DFT results

When Cs3InSb2 (Ibam) is calculated with r2SCAN+rVV10, the band centre from the valence band top (filled shells, Sb 5s) is -8.02 eV, the electrons per atom (filled shells, Sb 5p) is 4.2 and the band centre from the valence band top (filled shells, Sb 5p) is -1.03 eV.